compound  symmetry  theory  result
LaCo2Ga9  P6/mmm, No. 191  DFT-r2SCAN  EFG tensor eigenvalue Vzz for La -3.17 ×10²¹ V/m²; ηQ(La) 0.00; magnitude of e²qQ/h at the La site 15.8 MHz; highest ν_NQR(La) 3.39 MHz; EFG tensor eigenvalue Vzz for Co -1.93 ×10²¹ V/m²; ηQ(Co) 0.00
C13H14ClN5  P-1, No. 2  r2SCAN+rVV10  EFG tensor eigenvalue Vzz for Cl 34.8 ×10²¹ V/m²; ηQ(Cl) 0.10; magnitude of e²qQ/h at the Cl site 68.7 MHz; highest ν_NQR(Cl) 34.4 MHz
CaPd8Pt4  I4/mmm, No. 139  DFT-r2SCAN  EFG tensor eigenvalue Vzz for Ca 0.26 ×10²¹ V/m²; ηQ(Ca) 0.00; magnitude of e²qQ/h at the Ca site 0.253 MHz; highest ν_NQR(Ca) 0.054 MHz
KAmO2(CO3)  P63/mmc  DFT-r2SCAN  EFG tensor eigenvalue Vzz for K -0.192 ×10²¹ V/m²; ηQ(K) 0.67; magnitude of e²qQ/h at the K site 0.280 MHz; highest ν_NQR(K) 0.150 MHz; EFG tensor eigenvalue Vzz for C 2.95 ×10²¹ V/m²; ηQ(C) 0.05
NaEu3Ti4O12  Pm  DFT-r2SCAN  EFG tensor eigenvalue Vzz for Na -0.91 ×10²¹ V/m²; ηQ(Na) 0.53; magnitude of e²qQ/h at the Na site 2.29 MHz; highest ν_NQR(Na) 1.20 MHz
RaAgF6  R-3m  DFT-r2SCAN  EFG tensor eigenvalue Vzz for Ag 0.36 ×10²¹ V/m²; ηQ(Ag) 0.00; EFG tensor eigenvalue Vzz for Ra -1.21 ×10²¹ V/m²; ηQ(Ra) 0.00; EFG tensor eigenvalue Vzz for F 21.9 ×10²¹ V/m²; ηQ(F) 0.15
CrWO4  Cmmm, No. 65  r2SCAN+U  EFG tensor eigenvalue Vzz for Cr -2.92 ×10²¹ V/m²; ηQ(Cr) 0.73; magnitude of e²qQ/h at the Cr site 10.6 MHz; highest ν_NQR(Cr) 5.73 MHz; EFG tensor eigenvalue Vzz for W 8.64 ×10²¹ V/m²; ηQ(W) 0.79
Na2Cu2(P2O7)F2  C2/c, No. 15  r2SCAN+U  EFG tensor eigenvalue Vzz for Na -0.60 ×10²¹ V/m²; ηQ(Na) 0.83; magnitude of e²qQ/h at the Na site 1.52 MHz; highest ν_NQR(Na) 0.844 MHz; EFG tensor eigenvalue Vzz for Cu -20.2 ×10²¹ V/m²; ηQ(Cu) 0.30
ZnMo2O7  P21, No. 4  DFT-r2SCAN  EFG tensor eigenvalue Vzz for Zn 6.41 ×10²¹ V/m²; ηQ(Zn) 0.94; magnitude of e²qQ/h at the Zn site 18.9 MHz; highest ν_NQR(Zn) 5.05 MHz
Cs2UNp2S6  C2/m, No. 12  r2SCAN+rVV10  EFG tensor eigenvalue Vzz for Cs -12.4 ×10²¹ V/m²; ηQ(Cs) 0.04; magnitude of e²qQ/h at the Cs site 1.03 MHz; highest ν_NQR(Cs) 0.220 MHz
Ti3Rh2In3  P-62m, No. 189  DFT-r2SCAN  EFG tensor eigenvalue Vzz for Ti 3.66 ×10²¹ V/m²; ηQ(Ti) 0.27; magnitude of e²qQ/h at the Ti site 21.9 MHz; highest ν_NQR(Ti) 4.65 MHz; EFG tensor eigenvalue Vzz for Rh 7.16 ×10²¹ V/m²; ηQ(Rh) 0.00
TlMnCrSe3  P21/m, No. 11  DFT-r2SCAN  EFG tensor eigenvalue Vzz for Cr -0.61 ×10²¹ V/m²; ηQ(Cr) 0.56; magnitude of e²qQ/h at the Cr site 2.22 MHz; highest ν_NQR(Cr) 1.16 MHz
Sr2MnNpSe5  Cmc21, No. 36  r2SCAN+rVV10  EFG tensor eigenvalue Vzz for Mn 5.26 ×10²¹ V/m²; ηQ(Mn) 0.56; magnitude of e²qQ/h at the Mn site 42.0 MHz; highest ν_NQR(Mn) 11.9 MHz
Ca2Co5Ge4  Fmmm, No. 69  DFT-r2SCAN  EFG tensor eigenvalue Vzz for Ca 1.63 ×10²¹ V/m²; ηQ(Ca) 0.49; magnitude of e²qQ/h at the Ca site 1.61 MHz; highest ν_NQR(Ca) 0.337 MHz; EFG tensor eigenvalue Vzz for Ge -10.7 ×10²¹ V/m²; ηQ(Ge) 0.99
Ti8Mo2Os  C2/m, No. 12  DFT-r2SCAN  EFG tensor eigenvalue Vzz for Mo 12.4 ×10²¹ V/m²; ηQ(Mo) 0.19; magnitude of e²qQ/h at the Mo site 6.60 MHz; highest ν_NQR(Mo) 1.97 MHz
FrBa2Cr2F11  I4/mmm, No. 139  r2SCAN+U  EFG tensor eigenvalue Vzz for Fr -13.4 ×10²¹ V/m²; ηQ(Fr) 0.00; EFG tensor eigenvalue Vzz for Ba -0.74 ×10²¹ V/m²; ηQ(Ba) 0.00; magnitude of e²qQ/h at the Ba site 4.24 MHz; highest ν_NQR(Ba) 2.12 MHz
Ti2CuZn3  Pmm2, No. 25  DFT-r2SCAN  EFG tensor eigenvalue Vzz for Cu 4.09 ×10²¹ V/m²; ηQ(Cu) 0.07; magnitude of e²qQ/h at the Cu site 21.7 MHz; highest ν_NQR(Cu) 10.9 MHz
SnTe  Cmcm  r2SCAN+rVV10  EFG tensor eigenvalue Vzz for Sn -9.68 ×10²¹ V/m²; ηQ(Sn) 0.04
ScHfZr  I4mm, No. 107  DFT-r2SCAN  EFG tensor eigenvalue Vzz for Sc -2.92 ×10²¹ V/m²; ηQ(Sc) 0.00; magnitude of e²qQ/h at the Sc site 15.6 MHz; highest ν_NQR(Sc) 3.33 MHz; EFG tensor eigenvalue Vzz for Hf -4.89 ×10²¹ V/m²; ηQ(Hf) 0.00
RhSn  P213  DFT-r2SCAN  EFG tensor eigenvalue Vzz for Rh 1.81 ×10²¹ V/m²; ηQ(Rh) 0.00; EFG tensor eigenvalue Vzz for Sn -9.09 ×10²¹ V/m²; ηQ(Sn) 0.00
Sr3Pb(CO3)4  R32  DFT-r2SCAN  EFG tensor eigenvalue Vzz for Sr -4.36 ×10²¹ V/m²; ηQ(Sr) 0.25; magnitude of e²qQ/h at the Sr site 32.1 MHz; highest ν_NQR(Sr) 5.33 MHz; EFG tensor eigenvalue Vzz for Pb -6.85 ×10²¹ V/m²; ηQ(Pb) 0.00
LaCuZn2Al  Imm2, No. 44  DFT-r2SCAN  EFG tensor eigenvalue Vzz for La 6.83 ×10²¹ V/m²; ηQ(La) 0.08; magnitude of e²qQ/h at the La site 34.0 MHz; highest ν_NQR(La) 7.28 MHz; EFG tensor eigenvalue Vzz for Cu 0.62 ×10²¹ V/m²; ηQ(Cu) 0.14
BaSnAs  P4/nmm  r2SCAN+rVV10  EFG tensor eigenvalue Vzz for As 15.8 ×10²¹ V/m²; ηQ(As) 0.00; magnitude of e²qQ/h at the As site 118 MHz; highest ν_NQR(As) 59.2 MHz
SrMg2PtIn  I4mm  DFT-r2SCAN  EFG tensor eigenvalue Vzz for Sr 5.15 ×10²¹ V/m²; ηQ(Sr) 0.00; magnitude of e²qQ/h at the Sr site 38.0 MHz; highest ν_NQR(Sr) 6.33 MHz; EFG tensor eigenvalue Vzz for Mg -0.99 ×10²¹ V/m²; ηQ(Mg) 0.93
Zr6ZnIn5  Cmmm  DFT-r2SCAN  EFG tensor eigenvalue Vzz for Zn -5.56 ×10²¹ V/m²; ηQ(Zn) 0.02; magnitude of e²qQ/h at the Zn site 16.4 MHz; highest ν_NQR(Zn) 4.92 MHz
Li(O2)4  R-3m  r2SCAN+rVV10  EFG tensor eigenvalue Vzz for Li -0.11 ×10²¹ V/m²; ηQ(Li) 0.00; highest ν_NQR(Li) 0.053 MHz
SrAg2Sb2  I4/mmm, No. 139  r2SCAN+rVV10  EFG tensor eigenvalue Vzz for Sr 1.03 ×10²¹ V/m²; ηQ(Sr) 0.00; magnitude of e²qQ/h at the Sr site 7.60 MHz; highest ν_NQR(Sr) 1.27 MHz; EFG tensor eigenvalue Vzz for Ag -1.56 ×10²¹ V/m²; ηQ(Ag) 0.00
K3Ba2PaSe6  C2/m, No. 12  r2SCAN+rVV10  EFG tensor eigenvalue Vzz for Ba 5.85 ×10²¹ V/m²; ηQ(Ba) 0.01; magnitude of e²qQ/h at the Ba site 33.4 MHz; highest ν_NQR(Ba) 16.7 MHz; EFG tensor eigenvalue Vzz for Pa -2.65 ×10²¹ V/m²; ηQ(Pa) 0.11
Sr3RhGe3  Cmcm, No. 63  DFT-r2SCAN  EFG tensor eigenvalue Vzz for Rh -3.67 ×10²¹ V/m²; ηQ(Rh) 0.95
Ni14CuAs  Amm2, No. 38  DFT-r2SCAN  EFG tensor eigenvalue Vzz for Cu 4.19 ×10²¹ V/m²; ηQ(Cu) 0.49; magnitude of e²qQ/h at the Cu site 22.3 MHz; highest ν_NQR(Cu) 11.6 MHz; EFG tensor eigenvalue Vzz for As 2.48 ×10²¹ V/m²; ηQ(As) 0.21
FrAmBr6  R-3m, No. 166  r2SCAN+rVV10  EFG tensor eigenvalue Vzz for Fr -2.71 ×10²¹ V/m²; ηQ(Fr) 0.05; EFG tensor eigenvalue Vzz for Br 23.4 ×10²¹ V/m²; ηQ(Br) 0.12; magnitude of e²qQ/h at the Br site 175 MHz; highest ν_NQR(Br) 87.5 MHz
Fe3Zn  Cmmm, No. 65  DFT-r2SCAN  EFG tensor eigenvalue Vzz for Zn 2.94 ×10²¹ V/m²; ηQ(Zn) 0.93; magnitude of e²qQ/h at the Zn site 8.67 MHz; highest ν_NQR(Zn) 2.32 MHz